VFe2Ir3 (space group C2/m) | r²SCAN | magnetic moment per formula unit: 2.93 μB
Be₄OF₆ (space group F-43m) | GGA-PBE | magnetic moment per formula unit: 0.00 μB
URuGe (space group Pnma) | r²SCAN (remark: the magnetic order is undecided) | magnetic moment per formula unit: 2.0 μB
ZnCs₂O₂ (space group Ibam) | HSEsol | magnetic moment per formula unit: 0.00 μB
BiSbTe (space group P3m1) | r²SCAN+rVV10 | magnetic moment per formula unit: 0.00 μB
ZnMgTe₂ (space group R3m) | r²SCAN+rVV10 | magnetic moment per formula unit: 0.00 μB
HgTe3 (space group C2) | r²SCAN+rVV10 | magnetic moment per formula unit: 0.00 μB
AlIn₁₄Sb₃As₁₂ (space group I-4) | HSE06 | magnetic moment per formula unit: 0.00 μB